Computed values

Calculations on Ba$_{3}$F$_{10}$Zr in Cmcm, orthorhombic (evaluated at temperature T = 300 K) with DFT-r2SCAN yield a cubic-to-harmonic force ratio in percent at classical thermal displacements of 18, a % of heat-carrying phonon scattering from 4ph processes of 20 and a 100 × κ$_{C}$/(κ$_{P}$ + κ$_{C}$) of 46.